Calculated properties

## Na5Mn5P4N [P4/n]
r²SCAN results
total magnetic moment per atom: 0.00 μB/atom

## Ca-Y-Cd-In compound CaYCdIn [F-43m]
r²SCAN results
total magnetic moment per atom: 0.00 μB/atom

## AlCrO3 [R-3]
PBE results
total magnetic moment per atom: 0.00 μB/atom

## rhodium palladium arsenide RhPdAs [P4/nmm]
r²SCAN results
total magnetic moment per atom: 0.00 μB/atom

## SrThN2 [R-3m]
r²SCAN results
total magnetic moment per atom: 0.00 μB/atom

## silver beryllium fluoride Ag4BeF4 [F-43m]
HSE06 results
total magnetic moment per atom: 0.00 μB/atom

## cesium iron nickel arsenide CsFeNiAs2 [Pmma]
r²SCAN results
total magnetic moment per atom: 0.00 μB/atom

## Ca-Pt compound CaPt2 [P6_3/mmc]
r²SCAN results
total magnetic moment per atom: 0.00 μB/atom